First-principles data

ZrSeS/MoTeSe heterobilayer | r2SCAN+rVV10 with HSE06 band edges (remark: this method failed a lab check: barrier for holes) | valence-band edge of MoTeSe above that of ZrSeS 0.441 eV
MnFe5Rh6 in Cmmm | r2SCAN | d_NN(Fe–Rh) 2.58 Å | d_NN(Mn–Rh) 2.62 Å
monoclinic ScPS2Se2 in C2 | LDA | volume 23 Å³/atom
orthorhombic Ba2CuAg in Amm2 | r2SCAN | volume-normalised absorption cross-section of a small spherical particle in water over 400–700 nm 35 μm²/μm³ | volume-normalised absorption cross-section of a small spherical particle in water over 700–1350 nm 7.3 μm²/μm³
YZr7 in Immm | MACE-MPA-0 (machine-learned potential) | wavenumber of the lowest-lying optical phonon at the Brillouin zone centre (negative if imaginary) 50.35 cm⁻¹
CrB-type ThPt | PBEsol with spin–orbit coupling | resistivity at 300 K with current parallel to a 17 micro-ohm cm | 300 K resistivity in the b direction 20 micro-ohm cm | c-axis resistivity at 300 K 18 micro-ohm cm
R-3m Sb2Te3(0001) on R-3m KPrS2(0001) | r2SCAN+rVV10 | W_sep 0.23 J/m2 | shortest film–substrate distance 3.64 Å | interface dipole potential 1.48 eV
monoclinic Zn2MnWO6 in P21/c | PET-OMat-S (machine-learned potential) | VRH shear modulus G 65.36 GPa | E_VRH 169.8 GPa | maximum phonon frequency at Γ (simulation cell) 756.8 cm⁻¹ | ν_H 0.299 | longitudinal acoustic velocity (polycrystalline average) 5.771 km/s | shear sound speed (polycrystalline) 3.091 km/s
Pb2Cu7(AsO4)6 in P-1 | r2SCAN | shear elastic modulus 40.1 GPa | Young's modulus E 105 GPa | Poisson's ratio (μ) 0.30 | mass density 5.77 g cm⁻³ | B 87.3 GPa | A_U 0.44
monoclinic Rb2NaCu2Br6 in C2/m | r2SCAN+U+rVV10 | magnetic polarization J 0.034 T | P(E_F) -100 %
monoclinic Bi2CuPdO6 in P21/c | r2SCAN+U | principal EFG component V_zz at the Bi site -16.5 ×10²¹ V/m² | EFG asymmetry (Bi) 0.90 | absolute value of the nuclear quadrupole coupling constant of bismuth 168 MHz | highest Bi NQR frequency 26.0 MHz | principal EFG component V_zz at the Cu site -15.4 ×10²¹ V/m² | EFG asymmetry (Cu) 0.13
orthorhombic V11Rh in Immm | r2SCAN | heat of formation -0.1 eV per atom
FeAsSe in P21/c | r2SCAN | ∂E_g/∂p 9.6 meV/GPa | calculated change in band gap per unit volumetric strain -1.30 eV | calculated V(∂E_g^dir/∂V) -1.28 eV | B 135 GPa
monoclinic AgAuRu2Se5 in Pc | r2SCAN+rVV10 | volume 19 Å³/atom
tetragonal MgHf3Pd4 in P4/mmm | r2SCAN | hafnium 5d density of states at the Fermi energy per eV per hafnium atom 1.15 | palladium 4d density of states at the Fermi energy per eV per palladium atom 0.27
wurtzite-stannite Cu2CdGeS4 in Pmn21, N on S's site, site 2a at 0 0.7 0.35 | r2SCAN with HSE06 band edges (remark: further charges may be stable) | zero-phonon energy for electron capture at a centre of charge 0 1.18 eV | structural relaxation energy after a defect of charge 0 captures an electron 0.15 eV | ⟨ħω⟩ (e⁻ capture, initial q = 0) 33 meV | lower limit of the Huang-Rhys parameter for electron capture at q = 0 4.4 | classical energy barrier to non-radiative electron capture by the defect in charge state 0 1.85 eV | emission peak energy for radiative electron capture in charge state 0 1.04 eV
BaAg2ZnF8 in P-1 | r2SCAN shifted to the HSE06 gap | refractive index n (λ → ∞) 1.70 | clamped-ion dielectric permittivity ε(∞) 2.88 | refractive index n (λ = 589 nm) 1.78 | long-wavelength Δn 0.244 | birefringence value (Δn) at λ = 589 nm 0.351 | Abbe number 7.4
triclinic AgCrF6 in P-1, at T = 300 K | r2SCAN+U | median v_g (heat carriers, lowest-κ direction) 1.5 km/s | median τ_ph (heat carriers, lowest-κ direction) 4.8 ps
trigonal FeAu2CrS4 in P-3m1 | r2SCAN | principal EFG component V_zz at the Fe site 7.67 ×10²¹ V/m² | EFG asymmetry (Fe) 0.90 | principal EFG component V_zz at the Cr site -0.71 ×10²¹ V/m² | absolute value of the nuclear quadrupole coupling constant of chromium 2.57 MHz | highest Cr NQR frequency 1.31 MHz
triclinic Cu3(AsO4)2 in P-1 | r2SCAN+U | mass density 5.08 g cm⁻³ | formation energy ΔE_cp relative to the most competing phases -18 meV atom⁻¹ [expt.: Cu3(AsO4)2 (lammerite, P21/c): density 5.263 g/cm³ (X-ray density from cell)]
Mg3Cr2O8 in C2221 | r2SCAN+U and HSE06 | k²_max (thickness-shear mode) 1.7 % | maximum e_31,f 0.44 C/m² | max. energy harvesting FoM 2.0 GPa
tetragonal Ti3Fe2Ru in P4/mmm | r2SCAN | d_NN(Ti–Fe) 2.57 Å | d_NN(Ti–Ru) 2.63 Å
orthorhombic Na2Cd2F7 in Cmmm | r2SCAN | calculated bandgap 0.0 eV
KInS2 in C2/c | revPBE | length of lattice vector a 11.372 Å | b-axis length 11.371 Å | c 15.569 Å | ∠(a, c) 100.62 °
monoclinic Ca2HfSnN4 in P2/m, (111) surface, top layer 2 N, then Ca2HfSn, from the bulk band edges | HSE06 | surface electron affinity (EA) 1.9 eV
orthorhombic Y2Pd4Al5 in Fmmm | r2SCAN | λ at the reflectance dip 410 nm | R_min at the reflectivity dip 39 %
triclinic KHg2SnBr8 in P-1 | r2SCAN+rVV10 | m_h* at 17° from [1−1−1] 5.6 mₑ | m_h* at 20° from [101] 9.2 mₑ | m_h* at 15° from [110] 15 mₑ
tetragonal Rb3NiO2 in P41212 | r2SCAN | elastic modulus c11 48.2 GPa | elastic modulus c12 24.8 GPa | elastic modulus c13 13.4 GPa | elastic modulus c33 28.0 GPa | elastic modulus c44 8.2 GPa | elastic modulus c66 21.3 GPa
P-4m2 HgCdTe2(100) [zincblende (110)] on R-3c Al2O3(01-12) | r2SCAN+rVV10 | W_sep 0.532 J/m2 | shortest film–substrate distance 2.39 Å | interface dipole potential 0.0641 eV
monoclinic InAl7N8 in Cm, substitutional Dy on the In site | r2SCAN with HSE06 band edges | unpaired electron count excluding 4f shells at charge +1 1 | unpaired electron count excluding 4f shells at charge 0 0.00
tetragonal GePtO4 in I41md | WC (remark: doubtful: it includes the strain energy of another functional's geometry) | heat of formation -1.1 eV per atom
tetragonal In4SbSe3 in I4/mmm | r2SCAN+rVV10 | mean In Bader volume 21.0 Å^3 | mean Sb Bader volume 31.5 Å^3 | mean Se Bader volume 29.2 Å^3